Simulation summary

crystal & symmetry & system & theory & work function Φ [eV] \\
\hline
C4 Co1 Sc3(100) surface & Immm & - & DFT-r2SCAN & 3.67 \\
Ge2 Nd1 Ru2(001) surface & I4/mmm & Nd-terminated, with Ge beneath & DFT-r2SCAN & 2.17 \\